{"compound": "Ti2P4TeSe11", "space_group": "P1", "method": "r²SCANh", "volume of the unit cell [Å³]": 506.7, "number of formula units Z": 1}
{"compound": "Tm3Ru2", "space_group": "I4/mmm", "method": "r2SCAN", "volume of the unit cell [Å³]": 212.0, "number of atoms in the cell": 10}
{"compound": "zirconium(IV) chloride (ZrCl4)", "space_group": "P2/c", "method": "LDA", "volume of the unit cell (10 atoms) [Å³]": 244.4}
{"compound": "TlNb3O6", "space_group": "R-3", "method": "r²SCAN+rVV10", "volume of the unit cell (hexagonal axes) [Å³]": 949.2, "number of formula units Z": 6}
{"compound": "C7H4Br2O", "space_group": "P2_1/m", "method": "HSE06+D3", "volume of the unit cell [Å³]": 373.6, "number of formula units Z": 2}
{"compound": "monoclinic indium vanadate", "space_group": "C2/m", "method": "r2SCAN", "volume of the unit cell [Å³]": 662.9, "number of formula units Z": 8}
{"compound": "Ga3As2Sb", "space_group": "I-4m2", "method": "PBEsol", "volume of the unit cell (12 atoms) [Å³]": 295.4}
{"compound": "Li2MgPt", "space_group": "Fm-3m", "method": "PBE", "volume of the unit cell (16 atoms) [Å³]": 236.2, "volume per atom [Å³]": 14.76}
{"compound": "Pb3Cd3(BO3)4", "space_group": "P6_3/m", "method": "r2SCAN", "volume of the unit cell (Z = 2) [Å³]": 610.3}
{"compound": "MgZnO2", "space_group": "I4_1/amd", "method": "WC", "volume of the unit cell (16 atoms) [Å³]": 153.8, "volume per atom [Å³]": 9.610}
{"compound": "HfWO4", "space_group": "C2/m", "method": "PBEsol", "volume of the unit cell [Å³]": 318.4, "number of formula units Z": 4, "volume per atom [Å³]": 13.26}
{"compound": "GaAl3N4", "space_group": "Pmm2", "method": "WC", "volume of the unit cell [Å³]": 82.03, "number of formula units Z": 1}